amorphous HfSiO4, interstitial C
functional: HSE06
remark: this method missed its lab check; a learned potential made the glass
standard deviation over sites of the vertical charge transition level above the VBM, charge +3 to +2: 0.25 eV
standard deviation over sites of the vertical charge transition level above the VBM, charge +1 to +2: 1.08 eV
standard deviation over sites of the vertical charge transition level above the VBM, charge +1 to 0: 0.46 eV
standard deviation over sites of the vertical charge transition level above the VBM, charge 0 to +1: 0.42 eV
standard deviation over sites of the vertical charge transition level above the VBM, charge -1 to 0: 0.51 eV
standard deviation over sites of the vertical charge transition level above the VBM, charge -1 to -2: 0.48 eV